Simulation summary

Crystal	Symmetry	Case	Functional	Remark	Result
ZnSiN2	I-42d	+2% biaxial strain in the (110) plane, other dimensions held	r²SCAN+D3(BJ)	-	theoretical smallest direct gap 3.657 eV
CsEuMgS$_3$	Cmcm	-	r²SCAN+rVV10	-	site moments (Eu) 6.31 μB
FeCo$_3$Ni$_3$	P6$_3$/m	-	HSE06 hybrid DFT	doubtful: it includes the strain energy of another functional's geometry	formation energy -0.10 eV per atom
MgSnSb	P2$_1$/m	-	r²SCAN+rVV10	-	unscreened plasma energy of free electrons 4.93 eV; least unscreened plasma energy over polarisations 1.98 eV; lowest plasmon 13.97 eV; sunlight absorbed by an opaque piece 44 %; daylight through a 10 nm film 20 %; width of hyperbolic range 0.67 eV
Hf$_2$Rh$_3$Al	P$\bar{3}$m1	-	r2SCAN meta-GGA	-	unscreened plasma energy of free electrons 2.69 eV; least unscreened plasma energy over polarisations 2.51 eV; lowest plasmon 15.82 eV; sunlight absorbed by an opaque piece 47 %; daylight through a 10 nm film 36 %; width of hyperbolic range 0.00 eV
TlNi$_3$O$_6$(001) slab	C2/m	-	r2SCAN meta-GGA	-	adsorption energy of O by r2SCAN 3.367 eV
Tl$_3$Mg$_2$Br$_7$	Cmmm	-	r²SCAN+rVV10	-	formation energy -1.29 eV per atom
V$_2$Sn	I4/mmm	(100) plane strained biaxially by +2%, remaining dimensions unchanged	DFT (PBEsol)	-	lowest optical phonon at the zone centre (negative if imaginary) 162.1 cm⁻¹
CaAgScTe3	#11	-	r²SCAN+rVV10	-	distance to the next valence band 0.14 eV
ordered CrSI$_{0.5}$Br$_{0.5}$	Pmm2	600 K	r²SCAN+rVV10	-	frequency below which heat is carried (50%) 71 cm-1; frequency below which heat is carried (90%) 205 cm-1
CaNi$_2$O$_4$	P2/c	-	HSE06 hybrid DFT	-	theoretical band gap 2.23 eV
NaFeMo2O8	C2/c	at 300 K	r²SCAN+U	-	median speed (heat carriers) 2.0 km/s
ordered Ga$_{0.25}$Al$_{0.75}$As$_{0.5}$P$_{0.25}$Sb$_{0.25}$	Pm	-	DFT (PBEsol)	-	lowest optical phonon at the zone centre (negative if imaginary) 49.84 cm⁻¹
Ba2HgBiP	P21/m	-	r²SCAN+rVV10	-	nearest neighbours (Hg–P) 2.47 Å; nearest neighbours (Hg–Bi) 2.92 Å; nearest neighbours (Ba–P) 3.04 Å
CsCl-type ScRu	-	-	r2SCAN meta-GGA	-	root mean square Fermi speed 0.71 ×10⁶ m/s; coupling weighted logarithmic mean phonon energy 18 meV; coupling weighted root mean square phonon energy 20 meV; lambda times mean square phonon energy 150 meV²; phonon energy below which half of lambda lies 17 meV; highest phonon energy 38 meV
LaAgMo$_2$O$_8$	I$\bar{4}$	20 GPa	r2SCAN meta-GGA	-	lowest optical phonon at the zone centre (negative if imaginary) 74.16 cm⁻¹; mean electronic relative permittivity 5.589; long-wavelength refractive index (mean over directions) 2.364; birefringence (extraordinary less ordinary index) -0.075